First-principles data

HSE gives the (001) NiVGe surface [#62] (3.5 Å film) a calculated energy band gap of 0.00 eV.
In the lab, SiO2 (amorphous, fused silica) shows a band gap of 9.0 eV (298 K). TASK predicts that silica (SiO2) [#182] has a calculated energy band gap of 8.59 eV.
r2SCAN+rVV10 gives UMgBa2Se5 [#36] a calculated energy band gap of 0.51 eV.
HSE06 with spin-orbit coupling gives Bi3SbS6 [#11] a calculated energy band gap of 1.42 eV.